formula	space group	theory	result
Ra$_2$TeF$_2$	I4/mmm	r²SCAN + spin-orbit coupling	valence spin splitting 0.00 meV; valence spin splitting coefficient α 0.00 eV Å; conduction spin splitting 0.00 meV; conduction spin splitting coefficient α 0.00 eV Å
Ga$_2$AtBr	C2/m	r²SCAN + spin-orbit coupling	valence spin splitting 0.00 meV; valence spin splitting coefficient α 0.00 eV Å; conduction spin splitting 0.00 meV; conduction spin splitting coefficient α 0.00 eV Å
Hf(HPO4)2·H2O	P21/c	r²SCAN + spin-orbit coupling	valence spin splitting 0.00 meV; valence spin splitting coefficient α 0.00 eV Å; conduction spin splitting 0.00 meV; conduction spin splitting coefficient α 0.00 eV Å
Cs$_2$Ca(SeO$_3$)$_2$	R$\bar{3}$m	r²SCAN + spin-orbit coupling	valence spin splitting 0.00 meV; valence spin splitting coefficient α 0.00 eV Å; conduction spin splitting 0.00 meV; conduction spin splitting coefficient α 0.00 eV Å
ZnTiTeO$_6$	P$\bar{3}$1c	r²SCAN + spin-orbit coupling	valence spin splitting 0.00 meV; valence spin splitting coefficient α 0.00 eV Å; conduction spin splitting 0.00 meV; conduction spin splitting coefficient α 0.00 eV Å
Mg$_2$Al$_2$Te$_2$S$_3$	P$\bar{3}$m1	r²SCAN + spin-orbit coupling	valence spin splitting 0.00 meV; valence spin splitting coefficient α 0.00 eV Å; conduction spin splitting 0.00 meV; conduction spin splitting coefficient α 0.00 eV Å
KBC4O8	Cmcm	r²SCAN + spin-orbit coupling	valence spin splitting 0.00 meV; valence spin splitting coefficient α 0.00 eV Å; conduction spin splitting 0.00 meV; conduction spin splitting coefficient α 0.00 eV Å
C$_{17}$H$_{14}$ClNO	P2$_1$	r²SCAN + spin-orbit coupling	valence spin splitting 0.00 meV; conduction spin splitting 0.00 meV
C$_6$H$_{10}$N$_4$O$_4$	P$\bar{1}$	r²SCAN + spin-orbit coupling	valence spin splitting 0.00 meV; valence spin splitting coefficient α 0.00 eV Å; conduction spin splitting 0.00 meV; conduction spin splitting coefficient α 0.00 eV Å
NaIr(SO$_4$)$_2$	C2/m	r²SCAN + spin-orbit coupling	valence spin splitting 0.00 meV; valence spin splitting coefficient α 0.00 eV Å; conduction spin splitting 0.00 meV; conduction spin splitting coefficient α 0.00 eV Å
KBaTaO$_4$	I4mm	r²SCAN + spin-orbit coupling	valence spin splitting 0.00 meV; conduction spin splitting 0.00 meV
RbKGeSe$_2$S	C2/m	r²SCAN + spin-orbit coupling	valence spin splitting 0.00 meV; valence spin splitting coefficient α 0.00 eV Å; conduction spin splitting 0.00 meV; conduction spin splitting coefficient α 0.00 eV Å
C$_{13}$H$_9$Cl$_2$N$_5$O$_2$S	P$\bar{1}$	r²SCAN + spin-orbit coupling	valence spin splitting 0.00 meV; valence spin splitting coefficient α 0.00 eV Å; conduction spin splitting 0.00 meV; conduction spin splitting coefficient α 0.00 eV Å
LiAl$_2$(OH)$_6$Br layered double hydroxide	-	r²SCAN + spin-orbit coupling	valence spin splitting 0.00 meV; valence spin splitting coefficient α 0.00 eV Å; conduction spin splitting 0.00 meV; conduction spin splitting coefficient α 0.00 eV Å
C$_{12}$H$_{20}$OS$_4$	P$\bar{1}$	r²SCAN + spin-orbit coupling	valence spin splitting 0.00 meV; valence spin splitting coefficient α 0.00 eV Å; conduction spin splitting 0.00 meV; conduction spin splitting coefficient α 0.00 eV Å
LaHfO$_2$N	I2$_1$2$_1$2$_1$	r²SCAN + spin-orbit coupling	valence spin splitting 0.00 meV; conduction spin splitting 0.00 meV; conduction spin splitting coefficient α 0.06 eV Å
C6H16F2N2O6SU	P-1, no. 2	r²SCAN + spin-orbit coupling	valence spin splitting 0.00 meV; valence spin splitting coefficient α 0.00 eV Å; conduction spin splitting 0.00 meV; conduction spin splitting coefficient α 0.00 eV Å
Zr2IBr5	Amm2	r²SCAN + spin-orbit coupling	valence spin splitting 0.00 meV; valence spin splitting coefficient α 0.07 eV Å; conduction spin splitting 0.00 meV
LiZr$_2$(AsO$_4$)$_3$	R$\bar{3}$c	r²SCAN + spin-orbit coupling	valence spin splitting 0.00 meV; valence spin splitting coefficient α 0.00 eV Å; conduction spin splitting 0.00 meV; conduction spin splitting coefficient α 0.00 eV Å
RbTlCaCl$_6$	P312	r²SCAN + spin-orbit coupling	valence spin splitting 14 meV; valence spin splitting coefficient α 0.10 eV Å; conduction spin splitting 0.00 meV
InPS4	C2221	r²SCAN + spin-orbit coupling	valence spin splitting 0.00 meV; conduction spin splitting 0.00 meV
Mg2Ge3O8	C2/m	r²SCAN + spin-orbit coupling	valence spin splitting 0.00 meV; valence spin splitting coefficient α 0.00 eV Å; conduction spin splitting 0.00 meV; conduction spin splitting coefficient α 0.00 eV Å
TlSr$_2$IO$_6$	R3	r²SCAN + spin-orbit coupling	valence spin splitting 5 meV; conduction spin splitting 31 meV; conduction spin splitting coefficient α 0.29 eV Å
NaTaO$_3$	Cmcm	r²SCAN + spin-orbit coupling	valence spin splitting 0.00 meV; valence spin splitting coefficient α 0.00 eV Å; conduction spin splitting 0.00 meV; conduction spin splitting coefficient α 0.00 eV Å